| formula | symmetry | case | method | DOS within ~0.2 eV of EF [states/eV per atom] | strain energy per atom [meV per atom] | average of the two in-plane principal stresses (tension taken as positive) [GPa] |
|---|---|---|---|---|---|---|
| Ta5Mn | Cmmm | -1.5% biaxial strain in the (001) plane | PBEsol | 0.972 | 7.099 | -4.763 |